Calculated properties

Crystal	Symmetry	Method	Electron mass (in the ab plane) [m_e]	Electron mass (along c) [m_e]
KNiAsF6	#143	r2SCAN+U	13	16